Simulation summary

| compound | space group | method | ħω_ph at 50% of cumulative ρ(77 K) [meV] |
|---|---|---|---|
| hexagonal Sn3 Sr2 Zn1 | P63/mmc | PBEsol + spin-orbit coupling | 6.7 |
| hexagonal Al1 C2 Nb3 | P63/mmc | r2SCAN | 20 |
| hexagonal Cd2 Dy1 | P6/mmm | r2SCAN | 5.9 |
| V6RhGa | Pm-3 | r2SCAN | 22 |
| tetragonal Ir5 P2 Sc2 | P4/mmm | r2SCAN | 15 |
| rhombohedral Hf2 Ir1 V3 | R-3m | PBEsol + spin-orbit coupling | 17 |
| Nb6Zn7 | R-3m | r2SCAN | 18 |
| hexagonal Hf | P6/mmm | r2SCAN | 11 |
| ScIr3B | Pm-3m | r2SCAN | 11 |
| orthorhombic Cu1 Ni1 Y2 | Amm2 | r2SCAN | 12 |
| tetragonal Rh1 Ru4 Ti5 | P4/mmm | r2SCAN | 15 |
| CuTe2 | Pa-3 | PBEsol + spin-orbit coupling | 8.6 |
| orthorhombic Ge3 Ho1 Ni1 | Cmmm | r2SCAN | 12 |
| tetragonal Au2 Mg3 Pt1 | P4/mmm | PBEsol + spin-orbit coupling | 6.6 |
| cubic Dy1 Mg3 | Fm-3m | r2SCAN | 8.0 |
| ThAu2 | P6/mmm | PBEsol + spin-orbit coupling | 8.9 |
| hexagonal Al1 Ho1 Ni1 | P-62m | r2SCAN | 11 |
| tetragonal In1 Ir4 Mg1 Sc2 | P4/mmm | r2SCAN | 12 |
| tetragonal As2 Dy1 Ni4 | P42/mnm | r2SCAN | 16 |
| hexagonal Er1 Pt1 Sn1 | P-62m | r2SCAN | 9.2 |
| tetragonal Pt5 Sb1 Y1 | P4/mmm | PBEsol + spin-orbit coupling | 9.2 |
| orthorhombic La1 Pt1 | Cmcm | PBEsol + spin-orbit coupling | 8.4 |